Formula; Symmetry; System; Method; Result
ordered Cd0.2Zn0.8Se0.8S0.2; R3m; temperature: 300; DFT-r2SCAN; "lattice thermal conductivity in its best direction at 300 K by the Boltzmann equation in r2SCAN 11.56 W/(m K); mean lattice thermal conductivity with one isotope of each element at 300 K by the Boltzmann equation in r2SCAN 10.80 W/(m K); share of the heat-carrying phonons' scattering that is by four-phonon collisions in r2SCAN at 300 K 17.6 %; free path beyond which half of the heat is carried at 300 K by the Boltzmann equation in r2SCAN 100.5 nm; lattice thermal conductivity along a at 300 K by the Boltzmann equation in r2SCAN 11.56 W/(m K); lattice thermal conductivity along b at 300 K by the Boltzmann equation in r2SCAN 11.56 W/(m K)"
CoPaGe; P63mc; -; DFT-r2SCAN; lattice thermal conductivity in its best direction at 300 K by the Boltzmann equation in r2SCAN 2.52 W/(m K)
AlSbO4; Cmmm; temperature: 300, grain: 20; DFT-r2SCAN; "lattice thermal conductivity in its best direction at 300 K by the Boltzmann equation in r2SCAN 58.00 W/(m K); mean lattice thermal conductivity with one isotope of each element at 300 K by the Boltzmann equation in r2SCAN 45.18 W/(m K); share of the heat-carrying phonons' scattering that is by four-phonon collisions at 300 K by the Boltzmann equation in r2SCAN 2.5 %; free path beyond which half of the heat is carried at 300 K by the Boltzmann equation in r2SCAN 72.8 nm; lattice thermal conductivity along a at 300 K by the Boltzmann equation in r2SCAN 47.59 W/(m K); lattice thermal conductivity along b at 300 K by the Boltzmann equation in r2SCAN 28.54 W/(m K)"
CuBe2GaTe4; I-4; temperature: 300; DFT-r2SCAN; "lattice thermal conductivity in its best direction at 300 K by the Boltzmann equation in r2SCAN 18.16 W/(m K); mean lattice thermal conductivity with one isotope of each element at 300 K by the Boltzmann equation in r2SCAN 18.51 W/(m K); share of the heat-carrying phonons' scattering that is by four-phonon collisions at 300 K by the Boltzmann equation in r2SCAN 9.0 %; free path beyond which half of the heat is carried at 300 K by the Boltzmann equation in r2SCAN 226.6 nm; lattice thermal conductivity along a at 300 K by the Boltzmann equation in r2SCAN 18.16 W/(m K); lattice thermal conductivity along b at 300 K by the Boltzmann equation in r2SCAN 18.16 W/(m K)"
SmNaS2; R-3m; -; DFT-r2SCAN; lattice thermal conductivity in its best direction at 300 K by the Boltzmann equation in r2SCAN 4.49 W/(m K)
Mg2Zn3SeS4; I-4m2; -; DFT-r2SCAN; lattice thermal conductivity in its best direction at 300 K by the Boltzmann equation in r2SCAN 15.84 W/(m K)
Zn2MgSe3; Imm2; -; r²SCAN+rVV10; lattice thermal conductivity in its best direction at 300 K by the Boltzmann equation in r2SCAN 14.82 W/(m K)
Ta2Ir2InSb; P-4m2; temperature: 300; r²SCAN+rVV10; "lattice thermal conductivity in its best direction at 300 K by the Boltzmann equation in r2SCAN 17.05 W/(m K); mean lattice thermal conductivity with one isotope of each element at 300 K by the Boltzmann equation in r2SCAN 16.86 W/(m K); share of the heat-carrying phonons' scattering that is by four-phonon collisions at 300 K by the Boltzmann equation in r2SCAN 4.2 %; free path beyond which half of the heat is carried at 300 K by the Boltzmann equation in r2SCAN 61.7 nm; lattice thermal conductivity along a at 300 K by the Boltzmann equation in r2SCAN 17.05 W/(m K); lattice thermal conductivity along b at 300 K by the Boltzmann equation in r2SCAN 17.05 W/(m K)"
GaCdSbTe; Pca21; temperature: 300; r²SCAN+rVV10; "lattice thermal conductivity in its best direction at 300 K by the Boltzmann equation in r2SCAN 4.60 W/(m K); mean lattice thermal conductivity with one isotope of each element at 300 K by the Boltzmann equation in r2SCAN 4.23 W/(m K); share of the heat-carrying phonons' scattering that is by four-phonon collisions at 300 K by the Boltzmann equation in r2SCAN 17.0 %; free path beyond which half of the heat is carried at 300 K by the Boltzmann equation in r2SCAN 150.4 nm; lattice thermal conductivity along a at 300 K by the Boltzmann equation in r2SCAN 3.95 W/(m K); lattice thermal conductivity along b at 300 K by the Boltzmann equation in r2SCAN 4.00 W/(m K)"
LaSiTe3; P21/c; -; DFT-r2SCAN; "lattice thermal conductivity in its best direction at 300 K by the Boltzmann equation in r2SCAN 0.99 W/(m K); rise in the lattice thermal conductivity in r2SCAN at 300 K with one isotope of each element 0.96 %"
ordered Ga0.5Al0.5F3; R-3; temperature: 300; DFT-r2SCAN; "lattice thermal conductivity in its best direction at 300 K by the Boltzmann equation in r2SCAN 15.36 W/(m K); mean lattice thermal conductivity with one isotope of each element at 300 K by the Boltzmann equation in r2SCAN 12.42 W/(m K); share of the heat-carrying phonons' scattering that is by four-phonon collisions at 300 K by the Boltzmann equation in r2SCAN 6.9 %; free path beyond which half of the heat is carried at 300 K by the Boltzmann equation in r2SCAN 23.8 nm; lattice thermal conductivity along a at 300 K by the Boltzmann equation in r2SCAN 10.91 W/(m K); lattice thermal conductivity along b at 300 K by the Boltzmann equation in r2SCAN 10.91 W/(m K)"
AlGeTe3; R-3; temperature: 300; r²SCAN+rVV10; "lattice thermal conductivity in its best direction at 300 K by the Boltzmann equation in r2SCAN 5.19 W/(m K); mean lattice thermal conductivity with one isotope of each element at 300 K by the Boltzmann equation in r2SCAN 3.92 W/(m K); share of the heat-carrying phonons' scattering that is by four-phonon collisions at 300 K by the Boltzmann equation in r2SCAN 5.3 %; free path beyond which half of the heat is carried at 300 K by the Boltzmann equation in r2SCAN 46.4 nm; lattice thermal conductivity along a at 300 K by the Boltzmann equation in r2SCAN 5.19 W/(m K); lattice thermal conductivity along b at 300 K by the Boltzmann equation in r2SCAN 5.19 W/(m K)"
WO3; P6cc; temperature: 300; DFT-r2SCAN; "lattice thermal conductivity in its best direction at 300 K by the Boltzmann equation in r2SCAN 8.74 W/(m K); mean lattice thermal conductivity with one isotope of each element at 300 K by the Boltzmann equation in r2SCAN 4.45 W/(m K); share of the heat-carrying phonons' scattering that is by four-phonon collisions at 300 K by the Boltzmann equation in r2SCAN 8.2 %; free path beyond which half of the heat is carried at 300 K by the Boltzmann equation in r2SCAN 14.2 nm; lattice thermal conductivity along a at 300 K by the Boltzmann equation in r2SCAN 2.17 W/(m K); lattice thermal conductivity along b at 300 K by the Boltzmann equation in r2SCAN 2.17 W/(m K)"
Pd3Nb2Se8; Pbam; -; r²SCAN+rVV10; lattice thermal conductivity in its best direction at 300 K by the Boltzmann equation in r2SCAN 20.60 W/(m K)
Pt3Ca2O8; R-3m; temperature: 300; DFT-r2SCAN; "lattice thermal conductivity in its best direction at 300 K by the Boltzmann equation in r2SCAN 32.43 W/(m K); mean lattice thermal conductivity with one isotope of each element at 300 K by the Boltzmann equation in r2SCAN 27.27 W/(m K); share of the heat-carrying phonons' scattering that is by four-phonon collisions at 300 K by the Boltzmann equation in r2SCAN 3.0 %; free path beyond which half of the heat is carried at 300 K by the Boltzmann equation in r2SCAN 116.5 nm; lattice thermal conductivity along a at 300 K by the Boltzmann equation in r2SCAN 32.43 W/(m K); lattice thermal conductivity along b at 300 K by the Boltzmann equation in r2SCAN 32.43 W/(m K)"
GaZn2CuS4; I-42m; -; DFT-r2SCAN; "lattice thermal conductivity in its best direction at 300 K by the Boltzmann equation in r2SCAN 16.87 W/(m K); rise in the lattice thermal conductivity in r2SCAN at 300 K with one isotope of each element 1.52 %"